Simulation summary

Calculations on ordered GeTe$_{0.5}$Se$_{0.5}$ (R3m) with r2SCAN+rVV10 and r2SCAN (remark: signs depend on the cell's orientation) yield a piezoelectric polarisation per unit strain, e$_{15}$ of 0.31 C/m², a piezoelectric polarisation per unit strain, e$_{22}$ of -0.95 C/m², a piezoelectric polarisation per unit strain, e$_{31}$ of -0.23 C/m² and a piezoelectric polarisation per unit strain, e$_{33}$ of 0.95 C/m².
With r2SCAN and HSE06, we obtain for strontium ruthenium tantalum oxide (SrRuTaO$_{6}$) (P312) (remark: signs depend on the cell's orientation) a piezoelectric polarisation per unit strain, e$_{14}$ of 0.06 C/m² and a piezoelectric polarisation per unit strain, e$_{22}$ of -0.40 C/m².